First-principles data

[DFT-HSE06] MnN (space group P-62m): calculated band gap = 0.00 eV
[DFT-HSE06] NH4PdCl3 (space group P-4m2): calculated band gap = 1.28 eV
[WC] PtMoZrHf (space group P4mm): calculated band gap = 0.00 eV
[DFT (LDA)] ZnTe (space group R-3m): calculated band gap = 0.77 eV [experiment: ZnTe (sphalerite, F-43m): band gap = 2.25 eV (at Γ)]